DFT results

formula & symmetry & system & theory & result \\
\hline
La$_2$OS$_2$ & P2$_1$/c & temp. 600 K & r2SCAN & single-grain lattice thermal conductivity κ$_l$ (a axis, 100 nm grain) 1.3 W/(m·K); lattice thermal conductivity κ$_L$ of an individual 100 nm crystallite along the b axis 1.6 W/(m·K); κ$_L$ along c in a single 100 nm grain 1.4 W/(m·K) \\
Ag$_3$PSe$_4$ (010) surface & Pmn2$_1$ & terminated by 2 Se, with 2 Ag beneath & r2SCAN & E$_{surf}$ 0.14 J m-2 \\